Calculated properties

r2SCAN with HSE06 band edges run on rutile germanium dioxide, Ge interstitial (Ge_i) (remark: further charges may be stable) finished: (4+/2+) thermodynamic transition level above the valence band edge = 2.46 eV, (4+/2+) thermodynamic transition level below the conduction band edge = 1.28 eV, (2+/+) thermodynamic transition level above the valence band edge = 3.65 eV, (2+/+) thermodynamic transition level below the conduction band edge = 0.09 eV, (+/0) thermodynamic transition level above the valence band edge = 3.71 eV, (+/0) thermodynamic transition level below the conduction band edge = 0.02 eV
r2SCAN with HSE06 band edges run on orthorhombic BeGeN2 (space group #33), O substituting for N (O_N), site 4a at 0.07 0.12 0.37 finished: (+/−) thermodynamic transition level above the valence band edge = 3.61 eV, (+/−) thermodynamic transition level below the conduction band edge = 1.42 eV
PBE0 run on β-gallium oxide, defect pair of Cl substituting for O and N substituting for O (Cl_O–N_O) finished: (2+/+) thermodynamic transition level above the valence band edge = 1.68 eV, (+/0) thermodynamic transition level above the valence band edge = 2.24 eV
DD-RSH-CAM run on monoclinic Ag2Al2SeS3 (space group #5), S vacancy (V_S), site 4c at 0.25 0.27 0.7 finished: (2+/0) thermodynamic transition level above the valence band edge = 1.46 eV, (2+/0) thermodynamic transition level below the conduction band edge = 2.11 eV, (0/−) thermodynamic transition level above the valence band edge = 2.95 eV, (0/−) thermodynamic transition level below the conduction band edge = 0.62 eV, (−/2−) thermodynamic transition level above the valence band edge = 3.51 eV, (−/2−) thermodynamic transition level below the conduction band edge = 0.06 eV